Simulation summary

| Formula | Symmetry | System | Theory | Remark | Result | experiment |
|---|---|---|---|---|---|---|
| Hf2NbMo3 | R-3m | - | DFT-r2SCAN | - | phonon contribution to the basal-plane electrical resistivity at 300 K 14.06 μΩ cm; phonon-limited electrical resistivity ρ_c at 300 K 16.62 μΩ cm; electron-phonon coupling constant λ 0.294; 300 K electron mean free path 9.585 nm | - |
| In2AlNSb2 | P3m1 | - | DFT-r2SCAN | doubtful | phonon contribution to the basal-plane electrical resistivity at 300 K 88.35 μΩ cm; phonon-limited electrical resistivity ρ_c at 300 K 168.0 μΩ cm; electron-phonon coupling constant λ 0.366; 300 K electron mean free path 6.317 nm | - |
| CaMg6Sc | P-6m2 | at the lattice parameters of CaMg6Y | DFT-r2SCAN | - | phonon contribution to the basal-plane electrical resistivity at 300 K 18.37 μΩ cm; phonon-limited electrical resistivity ρ_c at 300 K 20.49 μΩ cm; electron-phonon coupling constant λ 0.270; 300 K electron mean free path 8.597 nm | - |
| hexagonal titanium diboride | - | - | DFT-PBEsol | doubtful: two programs disagree under PBEsol | phonon contribution to the basal-plane electrical resistivity at 300 K 5.951 μΩ cm; phonon-limited electrical resistivity ρ_c at 300 K 7.495 μΩ cm | resistivity 9 μΩ cm (C32 hexagonal), resistivity 6.5 μΩ cm (single crystal, along c, 293 K) |
| TaTiSi | P-62m | - | DFT-r2SCAN | - | phonon contribution to the basal-plane electrical resistivity at 300 K 86.79 μΩ cm; phonon-limited electrical resistivity ρ_c at 300 K 113.2 μΩ cm; electron-phonon coupling constant λ 0.367; 300 K electron mean free path 3.164 nm | - |
| LuZrPSe | R3m | at the lattice parameters of ScZrPSe | DFT-PBEsol | - | phonon contribution to the basal-plane electrical resistivity at 300 K 31.16 μΩ cm; phonon-limited electrical resistivity ρ_c at 300 K 71.70 μΩ cm; electron-phonon coupling constant λ 0.194; 300 K electron mean free path 10.66 nm | - |
| TiMo2Ru | I4/mmm | - | DFT-r2SCAN | - | phonon contribution to the basal-plane electrical resistivity at 300 K 16.73 μΩ cm; phonon-limited electrical resistivity ρ_c at 300 K 31.32 μΩ cm; electron-phonon coupling constant λ 0.309; 300 K electron mean free path 10.79 nm | - |
| PdNiGaAl | P4mm | - | DFT-r2SCAN | - | phonon contribution to the basal-plane electrical resistivity at 300 K 10.10 μΩ cm; phonon-limited electrical resistivity ρ_c at 300 K 11.97 μΩ cm; electron-phonon coupling constant λ 0.485; 300 K electron mean free path 10.18 nm | - |